Pd₃Se₄ (space group Fd3̄m) was studied in optB86b-vdW, where its M_tot per f.u. equals 0.00 μ_B.
BaIn₄Se₇ (space group Pmn2₁) was studied in r²SCAN+rVV10, where its total magnetic moment equals 0.00 μB per formula unit.
Within r²SCAN+rVV10, NaAgPuSe₃ (space group Cmcm) is found to have a magnetic moment of 0.00 μB per formula unit.
Within r²SCAN, HoCoIn₅ (space group P4/mmm) (remark: 4f moments left out) is found to have a magnetic moment of 0.00 μB/formula unit.
BaPdIn (space group P2₁3) was studied in GGA-PBE, where its magnetic moment per formula unit equals 0.00 μB.
Within r²SCAN, AlCoF₆ (space group R3̄) (remark: another spin order may be lower) is found to have a M_tot per f.u. of 4.0 μ_B.
Within optB88-vdW, pyrite-type manganese ditelluride (remark: in its own antiferromagnetic order) is found to have a total spin moment of 0.00 μB per formula unit.
Within PBEsol+SOC, TiNbCo3Al3 (space group Pmm2) (remark: another spin order may be lower) is found to have a total magnetic moment of 1.84 μB per formula unit.
Rb₃RhH₆ (space group Fm3̄m) was studied in r²SCAN, where its net magnetic moment equals 0.00 μB/formula unit.
Ba₁₆InAl₃₁O₆₄ (space group P1) was studied in r²SCAN, where its net moment equals 0.00 μB/formula unit.
Within r²SCAN, NaPd (space group Pm3̄m) is found to have a total spin moment per formula unit of 0.00 μB.
Within r²SCAN, Ru₁₅CuB₂₄ (space group P3m1) is found to have a total magnetic moment per formula unit of 0.00 μB.
Within SOGGA, Sr₂CuNiO₃Se (space group P4/nmm) (remark: another spin order may be lower) is found to have a total spin moment of 1.11 μB/formula unit.
Within r²SCAN+U, MnTiO₄ (space group P4̄2₁m) is found to have a total magnetization of 0.00 μB per formula unit.
BeHf2O4 (space group I4/mmm) was studied in GGA-PBEsol, where its total magnetization equals 0.00 μB per formula unit.
Within GGA-PBE, MnPtGe (space group P-62m) (remark: other calculations of this phase find no net moment) is found to have a magnetic moment per formula unit of 3.32 μB.